Simulation summary

Q: What does r²SCAN give for ErYSe2 (space group P4/mmm) (spin-orbit: if heavy)?
A: The phonon-limited resistivity at 300 K along the most conductive direction (r2SCAN, with any spin-orbit correction) is 38.97 μΩ·cm, the ρ_max/ρ_min over directions (r2SCAN, SOC-corrected where applicable) is 1.00, the phonon contribution to the resistivity at 77 K from Ziman's formula with the r2SCAN functional and any spin-orbit coupling (SOC) correction is 8.64 μΩ·cm, the relative increase in electron-phonon resistivity with temperature at 300 K in r²SCAN (spin-orbit correction included, if any) is 0.341 % per K, the r2SCAN Drude scattering time τ of electrons at 300 K, including any SOC correction is 2.9 fs and the plasma frequency ω_p (r²SCAN, with any spin-orbit correction) is 6.59 eV.